DFT results

Ca2Bi2O7 [Imma], hole carriers by r2SCAN with spin–orbit coupling (remark: The undoped crystal's own electrons and holes change the coefficient by 10 μV/K or more up to 10¹⁹ per cm³ at 900 K, and the second set's often at heavier doping and lower temperature too. Those values, of which some even have their sign reversed, hang on the gap, and on giving electrons and holes the same relaxation time. r2SCAN usually makes a gap too narrow. HSE06 gives these bands a gap of 1.93 eV) => thermopower at 300 K for a doping level of 1e+18 cm⁻³ 739 μV/K, thermopower at 300 K for a doping level of 1e+19 cm⁻³ 541 μV/K, thermopower at 300 K for a doping level of 1e+20 cm⁻³ 344 μV/K, thermopower at 300 K for a doping level of 1e+21 cm⁻³ 159 μV/K
Ba5TeS4 [C2/m], hole carriers by r2SCAN with spin–orbit coupling => thermopower at 300 K for a doping level of 1e+18 cm⁻³ 531 μV/K, thermopower at 300 K for a doping level of 1e+19 cm⁻³ 336 μV/K, thermopower at 300 K for a doping level of 1e+20 cm⁻³ 164 μV/K, thermopower at 300 K for a doping level of 1e+21 cm⁻³ 30 μV/K
Sr3SiO5 [P4/ncc], hole carriers by HSE06 with spin–orbit coupling => thermopower at 300 K for a doping level of 1e+18 cm⁻³ 778 μV/K, thermopower at 300 K for a doping level of 1e+19 cm⁻³ 580 μV/K, thermopower at 300 K for a doping level of 1e+20 cm⁻³ 383 μV/K, thermopower at 300 K for a doping level of 1e+21 cm⁻³ 194 μV/K
wurtz-stannite AgCd2GaSe4 [Pmn21], hole carriers by r2SCAN with spin–orbit coupling (remark: The undoped crystal's own electrons and holes change the coefficient by 10 μV/K or more up to 10¹⁸ per cm³ at 900 K, and the second set's often at heavier doping and lower temperature too. Those values hang on the gap, and on giving electrons and holes the same relaxation time. r2SCAN usually makes a gap too narrow. HSE06 gives these bands a gap of 1.46 eV) => thermopower at 300 K for a doping level of 1e+18 cm⁻³ 472 μV/K, thermopower at 300 K for a doping level of 1e+19 cm⁻³ 282 μV/K, thermopower at 300 K for a doping level of 1e+20 cm⁻³ 132 μV/K, thermopower at 300 K for a doping level of 1e+21 cm⁻³ 44 μV/K
HfCuGe [I4/mmm], hole carriers by HSE06 with spin–orbit coupling => thermopower at 300 K for a doping level of 1e+18 cm⁻³ -2 μV/K, thermopower at 300 K for a doping level of 1e+19 cm⁻³ -2 μV/K, thermopower at 300 K for a doping level of 1e+20 cm⁻³ -2 μV/K, thermopower at 300 K for a doping level of 1e+21 cm⁻³ -2 μV/K
Li5AlS4 [P21/m], holes by r2SCAN with spin–orbit coupling => thermopower at 300 K for a doping level of 1e+18 cm⁻³ 555 μV/K, thermopower at 300 K for a doping level of 1e+19 cm⁻³ 357 μV/K, thermopower at 300 K for a doping level of 1e+20 cm⁻³ 168 μV/K, thermopower at 300 K for a doping level of 1e+21 cm⁻³ 54 μV/K
YScO3 [Ibca], electrons in the conduction band by HSE06 with spin–orbit coupling => thermopower at 300 K for a doping level of 1e+18 cm⁻³ -450 μV/K, thermopower at 300 K for a doping level of 1e+19 cm⁻³ -256 μV/K, thermopower at 300 K for a doping level of 1e+20 cm⁻³ -95 μV/K, thermopower at 300 K for a doping level of 1e+21 cm⁻³ -25 μV/K
AsSeS [C2/m], hole carriers by HSE06 with spin–orbit coupling => thermopower at 300 K for a doping level of 1e+18 cm⁻³ 600 μV/K, thermopower at 300 K for a doping level of 1e+19 cm⁻³ 404 μV/K, thermopower at 300 K for a doping level of 1e+20 cm⁻³ 219 μV/K, thermopower at 300 K for a doping level of 1e+21 cm⁻³ 83 μV/K
GaAlF6 [R-3], electrons in the conduction band by HSE06 with spin–orbit coupling => thermopower at 300 K for a doping level of 1e+18 cm⁻³ -419 μV/K, thermopower at 300 K for a doping level of 1e+19 cm⁻³ -227 μV/K, thermopower at 300 K for a doping level of 1e+20 cm⁻³ -77 μV/K
BaTiTeO6 [P312], electrons in the conduction band by HSE06 with spin–orbit coupling => thermopower at 300 K for a doping level of 1e+18 cm⁻³ -493 μV/K, thermopower at 300 K for a doping level of 1e+19 cm⁻³ -298 μV/K, thermopower at 300 K for a doping level of 1e+20 cm⁻³ -129 μV/K, thermopower at 300 K for a doping level of 1e+21 cm⁻³ -34 μV/K
Rb2C2O4 [Pbam], hole carriers by r2SCAN with spin–orbit coupling (remark: The holes are so heavy that they may hop rather than move in bands, which the calculation assumes) => thermopower at 300 K for a doping level of 1e+18 cm⁻³ 750 μV/K, thermopower at 300 K for a doping level of 1e+19 cm⁻³ 552 μV/K, thermopower at 300 K for a doping level of 1e+20 cm⁻³ 354 μV/K, thermopower at 300 K for a doping level of 1e+21 cm⁻³ 164 μV/K
rhombohedral AgBiSe2, hole carriers by r2SCAN with spin–orbit coupling (remark: The undoped crystal's own electrons and holes change the coefficient by 10 μV/K or more up to 10¹⁸ per cm³ at 300 K, up to 10¹⁹ at 600 K and up to 10²⁰ at 900 K, and the second set's often at heavier doping and lower temperature too. Those values hang on the gap, and on giving electrons and holes the same relaxation time. r2SCAN usually makes a gap too narrow. HSE06 gives these bands a gap of 0.38 eV) => thermopower at 300 K for a doping level of 1e+18 cm⁻³ 522 μV/K, thermopower at 300 K for a doping level of 1e+19 cm⁻³ 372 μV/K, thermopower at 300 K for a doping level of 1e+20 cm⁻³ 196 μV/K, thermopower at 300 K for a doping level of 1e+21 cm⁻³ 70 μV/K
columbite-type ZnV2O6, hole carriers by r2SCAN with spin–orbit coupling => thermopower at 300 K for a doping level of 1e+18 cm⁻³ 785 μV/K, thermopower at 300 K for a doping level of 1e+19 cm⁻³ 587 μV/K, thermopower at 300 K for a doping level of 1e+20 cm⁻³ 389 μV/K, thermopower at 300 K for a doping level of 1e+21 cm⁻³ 193 μV/K
Bi3AsTe3 [P21/m], electrons by r2SCAN with spin–orbit coupling (remark: The undoped crystal's own electrons and holes change the coefficient by 10 μV/K or more up to 10²⁰ per cm³ at 300 K, up to 10²⁰ at 600 K and up to 10²⁰ at 900 K, and the second set's often at heavier doping and lower temperature too. Those values hang on the overlap, and on giving electrons and holes the same relaxation time. r2SCAN can close a real gap. HSE06 gives these bands no gap) => thermopower at 300 K for a doping level of 1e+18 cm⁻³ -66 μV/K, thermopower at 300 K for a doping level of 1e+19 cm⁻³ -69 μV/K, thermopower at 300 K for a doping level of 1e+20 cm⁻³ -86 μV/K, thermopower at 300 K for a doping level of 1e+21 cm⁻³ -45 μV/K
Cd4SiS6 [Cc], electrons by r2SCAN with spin–orbit coupling => thermopower at 300 K for a doping level of 1e+18 cm⁻³ -303 μV/K, thermopower at 300 K for a doping level of 1e+19 cm⁻³ -128 μV/K, thermopower at 300 K for a doping level of 1e+20 cm⁻³ -35 μV/K
Dy2CdGe2 [P4/mbm], electrons in the conduction band by r2SCAN with spin–orbit coupling (remark: The undoped crystal's own electrons and holes change the coefficient by 10 μV/K or more up to 10²¹ per cm³ at 300 K, up to 10²¹ at 600 K and up to 10²¹ at 900 K, and the second set's often at heavier doping and lower temperature too. Those values, of which some even have their sign reversed, hang on the overlap, and on giving electrons and holes the same relaxation time. r2SCAN can close a real gap. In the DFT code and without spin-orbit coupling, HSE06 gives these bands no gap) => thermopower at 300 K for a doping level of 1e+18 cm⁻³ 0 μV/K, thermopower at 300 K for a doping level of 1e+19 cm⁻³ 0 μV/K, thermopower at 300 K for a doping level of 1e+20 cm⁻³ 0 μV/K, thermopower at 300 K for a doping level of 1e+21 cm⁻³ 2 μV/K
In3AlP4 [P-43m], electrons by HSE06 with spin–orbit coupling => thermopower at 300 K for a doping level of 1e+18 cm⁻³ -244 μV/K, thermopower at 300 K for a doping level of 1e+19 cm⁻³ -88 μV/K, thermopower at 300 K for a doping level of 1e+20 cm⁻³ -31 μV/K
GaAl(BO3)2 [R-3], electrons in the conduction band by r2SCAN with spin–orbit coupling => thermopower at 300 K for a doping level of 1e+18 cm⁻³ -524 μV/K, thermopower at 300 K for a doping level of 1e+19 cm⁻³ -328 μV/K, thermopower at 300 K for a doping level of 1e+20 cm⁻³ -147 μV/K, thermopower at 300 K for a doping level of 1e+21 cm⁻³ -36 μV/K
Ba3TiS5 [I4/mcm], electrons in the conduction band by r2SCAN with spin–orbit coupling => thermopower at 300 K for a doping level of 1e+18 cm⁻³ -635 μV/K, thermopower at 300 K for a doping level of 1e+19 cm⁻³ -438 μV/K, thermopower at 300 K for a doping level of 1e+20 cm⁻³ -251 μV/K, thermopower at 300 K for a doping level of 1e+21 cm⁻³ -88 μV/K
Ge4TeSe3 [Pmn21], electrons by HSE06 with spin–orbit coupling => thermopower at 300 K for a doping level of 1e+18 cm⁻³ -463 μV/K, thermopower at 300 K for a doping level of 1e+19 cm⁻³ -270 μV/K, thermopower at 300 K for a doping level of 1e+20 cm⁻³ -110 μV/K, thermopower at 300 K for a doping level of 1e+21 cm⁻³ -47 μV/K
Zn2GaO2N [Cmc21], electrons by HSE06 with spin–orbit coupling => thermopower at 300 K for a doping level of 1e+18 cm⁻³ -302 μV/K, thermopower at 300 K for a doping level of 1e+19 cm⁻³ -127 μV/K, thermopower at 300 K for a doping level of 1e+20 cm⁻³ -34 μV/K
BaAu2Te2 [I41/amd], hole carriers by r2SCAN with spin–orbit coupling => thermopower at 300 K for a doping level of 1e+18 cm⁻³ 488 μV/K, thermopower at 300 K for a doping level of 1e+19 cm⁻³ 293 μV/K, thermopower at 300 K for a doping level of 1e+20 cm⁻³ 125 μV/K, thermopower at 300 K for a doping level of 1e+21 cm⁻³ 36 μV/K
Rb3SiF7 [P4/mbm], electrons in the conduction band by HSE06 with spin–orbit coupling => thermopower at 300 K for a doping level of 1e+18 cm⁻³ -402 μV/K, thermopower at 300 K for a doping level of 1e+19 cm⁻³ -213 μV/K, thermopower at 300 K for a doping level of 1e+20 cm⁻³ -71 μV/K
Ba2Ge [Pnma], holes by HSE06 with spin–orbit coupling => thermopower at 300 K for a doping level of 1e+18 cm⁻³ 421 μV/K, thermopower at 300 K for a doping level of 1e+19 cm⁻³ 229 μV/K, thermopower at 300 K for a doping level of 1e+20 cm⁻³ 78 μV/K, thermopower at 300 K for a doping level of 1e+21 cm⁻³ 56 μV/K
ZnInAlO4 [Cmcm], hole carriers by r2SCAN with spin–orbit coupling => thermopower at 300 K for a doping level of 1e+18 cm⁻³ 616 μV/K, thermopower at 300 K for a doping level of 1e+19 cm⁻³ 418 μV/K, thermopower at 300 K for a doping level of 1e+20 cm⁻³ 228 μV/K, thermopower at 300 K for a doping level of 1e+21 cm⁻³ 89 μV/K
cubic BaBiO3 [Fm-3m], electrons in the conduction band by HSE06 with spin–orbit coupling => thermopower at 300 K for a doping level of 1e+18 cm⁻³ -367 μV/K, thermopower at 300 K for a doping level of 1e+19 cm⁻³ -218 μV/K, thermopower at 300 K for a doping level of 1e+20 cm⁻³ -71 μV/K
V2O5 [C2/m], electrons in the conduction band by HSE06 with spin–orbit coupling => thermopower at 300 K for a doping level of 1e+18 cm⁻³ -639 μV/K, thermopower at 300 K for a doping level of 1e+19 cm⁻³ -441 μV/K, thermopower at 300 K for a doping level of 1e+20 cm⁻³ -249 μV/K, thermopower at 300 K for a doping level of 1e+21 cm⁻³ -93 μV/K
CaAs2O6 [P-31m], hole carriers by HSE06 with spin–orbit coupling (remark: The holes are so heavy that they may hop rather than move in bands, which the calculation assumes) => thermopower at 300 K for a doping level of 1e+18 cm⁻³ 817 μV/K, thermopower at 300 K for a doping level of 1e+19 cm⁻³ 618 μV/K, thermopower at 300 K for a doping level of 1e+20 cm⁻³ 420 μV/K, thermopower at 300 K for a doping level of 1e+21 cm⁻³ 225 μV/K
LiTlHPO3 [C2], hole carriers by HSE06 with spin–orbit coupling => thermopower at 300 K for a doping level of 1e+18 cm⁻³ 708 μV/K, thermopower at 300 K for a doping level of 1e+19 cm⁻³ 510 μV/K, thermopower at 300 K for a doping level of 1e+20 cm⁻³ 313 μV/K, thermopower at 300 K for a doping level of 1e+21 cm⁻³ 130 μV/K
Ba5Sb3F [I4/mcm], electrons in the conduction band by r2SCAN with spin–orbit coupling (remark: The undoped crystal's own electrons and holes change the coefficient by 10 μV/K or more up to 10¹⁸ per cm³ at 900 K, and the second set's often at heavier doping and lower temperature too. Those values hang on the gap, and on giving electrons and holes the same relaxation time. r2SCAN usually makes a gap too narrow. HSE06 gives these bands a gap of 0.95 eV) => thermopower at 300 K for a doping level of 1e+18 cm⁻³ -412 μV/K, thermopower at 300 K for a doping level of 1e+19 cm⁻³ -236 μV/K, thermopower at 300 K for a doping level of 1e+20 cm⁻³ -132 μV/K, thermopower at 300 K for a doping level of 1e+21 cm⁻³ -41 μV/K
Y3TaO7 [Cmcm], hole carriers by r2SCAN with spin–orbit coupling => thermopower at 300 K for a doping level of 1e+18 cm⁻³ 583 μV/K, thermopower at 300 K for a doping level of 1e+19 cm⁻³ 386 μV/K, thermopower at 300 K for a doping level of 1e+20 cm⁻³ 197 μV/K, thermopower at 300 K for a doping level of 1e+21 cm⁻³ 74 μV/K
SrAl2H2 [P-3m1], holes by r2SCAN with spin–orbit coupling (remark: The undoped crystal's own electrons and holes change the coefficient by 10 μV/K or more up to 10²⁰ per cm³ at 300 K, up to 10²⁰ at 600 K and up to 10²⁰ at 900 K, and the second set's often at heavier doping and lower temperature too. Those values, of which some even have their sign reversed, hang on the overlap, and on giving electrons and holes the same relaxation time. r2SCAN can close a real gap. HSE06 gives these bands no gap) => thermopower at 300 K for a doping level of 1e+18 cm⁻³ -18 μV/K, thermopower at 300 K for a doping level of 1e+19 cm⁻³ -18 μV/K, thermopower at 300 K for a doping level of 1e+20 cm⁻³ -14 μV/K, thermopower at 300 K for a doping level of 1e+21 cm⁻³ 17 μV/K